DFT results

## NiCoCr$_4$S$_8$ (nickel cobalt chromium sulfide) (space group F$\bar{4}$3m, no. 216)
r²SCAN results
elastic constant C$_{11}$: 132 GPa
elastic constant C$_{12}$: 69.9 GPa
elastic constant C$_{44}$: 48.8 GPa

## Rh3Ga5 (space group P-1)
r²SCAN results
elastic constant C$_{24}$: 22.1 GPa
elastic constant C$_{25}$: 5.5 GPa
elastic constant C$_{26}$: -3.0 GPa
elastic constant C$_{34}$: 2.1 GPa
elastic constant C$_{35}$: 0.1 GPa
elastic constant C$_{36}$: 2.3 GPa

## CuNiFeF$_6$ (copper nickel iron fluoride) (space group P4$_2$nm, no. 102)
r2SCAN+U results
elastic constant C$_{11}$: 141 GPa
elastic constant C$_{12}$: 108 GPa
elastic constant C$_{13}$: 99.1 GPa
elastic constant C$_{33}$: 194 GPa
elastic constant C$_{44}$: 15.5 GPa
elastic constant C$_{66}$: 93.7 GPa

## ordered Ba$_{0.5}$Sr$_{0.5}$In (space group Pmm2, no. 25)
r²SCAN results
elastic constant C$_{44}$: 8.0 GPa
elastic constant C$_{55}$: 11.8 GPa
elastic constant C$_{66}$: 30.1 GPa

## IrY$_4$Te$_2$Se (space group P2/m, no. 10)
r2SCAN+rVV10 results
elastic constant C$_{46}$: 16.0 GPa

## Mg$_4$In$_2$Sn$_3$ intermetallic (space group P$\bar{1}$, no. 2)
r²SCAN results
elastic constant C$_{11}$: 63.3 GPa
elastic constant C$_{12}$: 37.3 GPa
elastic constant C$_{13}$: 42.8 GPa
elastic constant C$_{22}$: 69.7 GPa
elastic constant C$_{23}$: 39.8 GPa
elastic constant C$_{33}$: 59.7 GPa

## HfSnSe$_3$ (hafnium tin selenide) (space group P2$_1$/m, no. 11)
r2SCAN+rVV10 results
elastic constant C$_{46}$: 1.8 GPa

## CaNb3S6 (space group P6322)
r²SCAN results
elastic constant C$_{11}$: 167 GPa
elastic constant C$_{12}$: 44.1 GPa
elastic constant C$_{13}$: 25.9 GPa
elastic constant C$_{33}$: 100 GPa
elastic constant C$_{44}$: 27.6 GPa

## ScMg$_4$Cu$_5$ intermetallic (space group P4/mmm, no. 123)
r²SCAN results
elastic constant C$_{11}$: 107 GPa
elastic constant C$_{12}$: 62.6 GPa
elastic constant C$_{13}$: 62.6 GPa
elastic constant C$_{33}$: 114 GPa
elastic constant C$_{44}$: 62.8 GPa
elastic constant C$_{66}$: 66.8 GPa

## Sr2P (space group Cmce)
r2SCAN+rVV10 results
remark: elastically unstable
elastic constant C$_{11}$: 48.6 GPa
elastic constant C$_{12}$: 14.4 GPa
elastic constant C$_{13}$: 6.1 GPa
elastic constant C$_{22}$: 47.0 GPa
elastic constant C$_{23}$: 3.1 GPa
elastic constant C$_{33}$: 27.1 GPa

## YBaS$_2$F (space group P4/mmm, no. 123)
r2SCAN+rVV10 results
elastic constant C$_{11}$: 148 GPa
elastic constant C$_{12}$: 33.4 GPa
elastic constant C$_{13}$: 21.1 GPa
elastic constant C$_{33}$: 176 GPa
elastic constant C$_{44}$: 24.2 GPa
elastic constant C$_{66}$: 35.7 GPa

## La2WO6 (space group P21/c)
r²SCAN results
elastic constant C$_{46}$: 4.3 GPa

## Cu$_2$AgIn intermetallic (space group Imm2, no. 44)
r²SCAN results
elastic constant C$_{44}$: 27.1 GPa
elastic constant C$_{55}$: 62.7 GPa
elastic constant C$_{66}$: 65.9 GPa

## PtCu$_2$Au$_8$ intermetallic (space group C2/m, no. 12)
r²SCAN results
elastic constant C$_{44}$: 28.4 GPa
elastic constant C$_{55}$: 17.0 GPa
elastic constant C$_{66}$: 39.9 GPa
elastic constant C$_{15}$: -11.7 GPa
elastic constant C$_{25}$: 5.0 GPa
elastic constant C$_{35}$: 6.0 GPa

## Fe$_2$BaAsN$_2$ (space group P2$_1$/m, no. 11)
r²SCAN results
remark: elastically unstable
elastic constant C$_{11}$: 70.9 GPa
elastic constant C$_{12}$: 13.8 GPa
elastic constant C$_{13}$: 33.8 GPa
elastic constant C$_{22}$: 144 GPa
elastic constant C$_{23}$: 18.2 GPa
elastic constant C$_{33}$: 80.3 GPa

## MnPd$_6$Cu$_2$ intermetallic (space group C2/m, no. 12)
r²SCAN results
elastic constant C$_{44}$: 81.9 GPa
elastic constant C$_{55}$: 44.7 GPa
elastic constant C$_{66}$: 89.1 GPa
elastic constant C$_{15}$: 29.2 GPa
elastic constant C$_{25}$: -6.2 GPa
elastic constant C$_{35}$: -27.4 GPa

## Sr$_2$GaNbO$_6$ (strontium gallium niobium oxide) (space group Fm$\bar{3}$m, no. 225)
r²SCAN results
elastic constant C$_{11}$: 302 GPa
elastic constant C$_{12}$: 119 GPa
elastic constant C$_{44}$: 109 GPa

## vacancy-ordered double perovskite PtRb$_2$I$_6$
r2SCAN+rVV10 results
elastic constant C$_{11}$: 22.4 GPa
elastic constant C$_{12}$: 13.0 GPa
elastic constant C$_{44}$: 10.6 GPa

## Ti5Ru6Zn (space group Immm)
r²SCAN results
elastic constant C$_{44}$: 87.7 GPa
elastic constant C$_{55}$: 127 GPa
elastic constant C$_{66}$: 92.4 GPa

## YSc$_2$MgC (yttrium scandium magnesium carbide) (space group P4/mmm, no. 123)
r²SCAN results
elastic constant C$_{11}$: 155 GPa
elastic constant C$_{12}$: 58.5 GPa
elastic constant C$_{13}$: 33.6 GPa
elastic constant C$_{33}$: 167 GPa
elastic constant C$_{44}$: 59.8 GPa
elastic constant C$_{66}$: 71.2 GPa

## Ba4RhSbO8 (space group Cmmm)
r²SCAN results
elastic constant C$_{11}$: 206 GPa
elastic constant C$_{12}$: 59.4 GPa
elastic constant C$_{13}$: 83.2 GPa
elastic constant C$_{22}$: 194 GPa
elastic constant C$_{23}$: 62.0 GPa
elastic constant C$_{33}$: 207 GPa

## Sr$_2$PtIn$_2$ intermetallic (space group C2/m, no. 12)
r²SCAN results
elastic constant C$_{46}$: 4.3 GPa

## CuMg2(AsO4)2 (space group P-1)
r²SCAN results
elastic constant C$_{44}$: 52.3 GPa
elastic constant C$_{55}$: 36.7 GPa
elastic constant C$_{66}$: 57.5 GPa
elastic constant C$_{14}$: -12.4 GPa
elastic constant C$_{15}$: 29.3 GPa
elastic constant C$_{16}$: -2.9 GPa

## TaVMo$_6$ intermetallic (space group Cmmm, no. 65)
r²SCAN results
elastic constant C$_{11}$: 466 GPa
elastic constant C$_{12}$: 151 GPa
elastic constant C$_{13}$: 153 GPa
elastic constant C$_{22}$: 399 GPa
elastic constant C$_{23}$: 219 GPa
elastic constant C$_{33}$: 398 GPa